{"compound": "potassium neodymium yttrium selenide (K₃NdY₂Se₆)", "space_group": "C2/m", "method": "HSE", "remark": "4f levels left out", "computed bandgap [eV]": 2.72}
{"compound": "S₃Sb₂", "space_group": "R-3c", "system": "pressurized to 1 GPa", "measured": "S3Sb2 (stibnite, Pnma) at ambient pressure: band gap 1.72 eV", "method": "HSEsol", "computed bandgap [eV]": 1.53}